CuAl(001)/MnO(100) | r2SCAN+rVV10 | minimum distance across the interface d_min: 1.89 Å | interface dipole potential: 1.44 eV
PrMg(110)/GaAs(110) | r2SCAN+rVV10 | minimum distance across the interface d_min: 2.79 Å | interface dipole potential: -0.96 eV
Fddd TiGe2(010) on Fm-3m KCl(110) | r2SCAN+rVV10 | minimum distance across the interface d_min: 2.68 Å | interface dipole potential: 2.09 eV
AuSn4(110)/ZnSe(110) | r2SCAN+rVV10 | minimum distance across the interface d_min: 2.60 Å | interface dipole potential: -0.42 eV
trigonal SiO2(10-10)/monoclinic BiVO4(010) | r2SCAN+rVV10 | minimum distance across the interface d_min: 1.64 Å
Sb(0001)/NdCuS2(001) | r2SCAN+rVV10 | minimum distance across the interface d_min: 2.66 Å | interface dipole potential: -0.111 eV
Pd3S(001)/CaGeN2(100) | r2SCAN+rVV10 | minimum distance across the interface d_min: 1.99 Å
YIr2(100)/Ba4As2O(001) | r2SCAN+rVV10 | minimum distance across the interface d_min: 2.56 Å | interface dipole potential: 2.69 eV
NbP(001)/CaO(100) | r2SCAN+rVV10 | minimum distance across the interface d_min: 2.20 Å
Sc3InN(100)/KZnF3(100) | r2SCAN+rVV10 | minimum distance across the interface d_min: 2.03 Å | interface dipole potential: 0.67 eV
MoN(10-10)/Cu3TaSe4(100) | r2SCAN+rVV10 | minimum distance across the interface d_min: 2.76 Å
Fm-3m Ag(111) on C2/c CaAl4O7(100), fit 2 | r2SCAN+rVV10 | minimum distance across the interface d_min: 2.38 Å | interface dipole potential: 1.02 eV
Pnma NiSi(111) on R-3m LaCuO2(01-12) | r2SCAN+rVV10 | minimum distance across the interface d_min: 1.66 Å | interface dipole potential: 2.24 eV
Pbcn W2C(101) on F-43m BAs(111)B, fit 2 | r2SCAN+rVV10 | minimum distance across the interface d_min: 1.61 Å | interface dipole potential: -0.583 eV
SmRh(110)/NiO(100) | r2SCAN+rVV10 | minimum distance across the interface d_min: 2.29 Å | interface dipole potential: -0.39 eV
Mo(110)/Cu3TaS4(110) | r2SCAN+rVV10 | minimum distance across the interface d_min: 2.37 Å | interface dipole potential: -1.23 eV
P63/mmc Nb2AlC(10-10) on Fm-3m SrTe(100) | r2SCAN+rVV10 | minimum distance across the interface d_min: 2.82 Å | interface dipole potential: 0.953 eV
ZnF2(101)/trigonal SiO2(10-10) | r2SCAN+rVV10 | minimum distance across the interface d_min: 1.63 Å
Pt2Si(101)/ThO2(111) | r2SCAN+rVV10 | minimum distance across the interface d_min: 2.23 Å | interface dipole potential: 1.57 eV
PaN(100)/SrWO4(001) | r2SCAN+rVV10 | minimum distance across the interface d_min: 2.30 Å | interface dipole potential: -0.08 eV
Au(111)/CaNb2O4(010) | r2SCAN+rVV10 | minimum distance across the interface d_min: 3.07 Å | interface dipole potential: 2.93 eV
ScAl3(111)/AuSn(0001) | r2SCAN+rVV10 | minimum distance across the interface d_min: 2.46 Å | work function of the film minus that of the substrate: -0.146 eV
ZrN(100)/Bi2Te3(0001) | r2SCAN+rVV10 | minimum distance across the interface d_min: 3.12 Å
P4/mmm Ba2Nb5O9(001) on Fm-3m NaBr(100) | r2SCAN+rVV10 | minimum distance across the interface d_min: 2.72 Å | interface dipole potential: -1.01 eV
TaO2(110)/hexagonal CdS(10-10) | r2SCAN+rVV10 | minimum distance across the interface d_min: 2.24 Å | interface dipole potential: 0.379 eV
ZrNi3(10-10)/Bi2TeO6(110) | r2SCAN+rVV10 | minimum distance across the interface d_min: 1.90 Å | interface dipole potential: -0.73 eV
R-3m LiRhO2(10-14) on Ima2 Ba2In2O5(100) | r2SCAN+rVV10 | minimum distance across the interface d_min: 1.92 Å
CoSi2(111)/rhombohedral Ga2O3(0001) | r2SCAN+rVV10 | minimum distance across the interface d_min: 1.76 Å | interface dipole potential: 1.31 eV
ScPt3(110)/CoCr2O4(110), fit 2 | r2SCAN+rVV10 | minimum distance across the interface d_min: 1.95 Å | interface dipole potential: -1.01 eV
Al(100)/SrTiO3(100) | r2SCAN+rVV10 | minimum distance across the interface d_min: 1.94 Å | interface dipole potential: 0.182 eV
I-4 BAsO4(100) on F-43m SiC(100) | r2SCAN+rVV10 | minimum distance across the interface d_min: 1.20 Å
Co2MnSn(110)/AgAlSe2(101) | r2SCAN+rVV10 | minimum distance across the interface d_min: 2.35 Å | interface dipole potential: -0.11 eV